First-principles data

With r2SCAN+rVV10, we obtain for tetragonal silver beryllium tin telluride Ag2BeSnTe4 (I-42m, no. 121) a magnetic moment per formula unit of 0.00 μB.
With mBEEF, we obtain for PtRe2Se2Te4 (P-6m2) (remark: another spin order may be lower) a net moment of 0.91 μB per formula unit.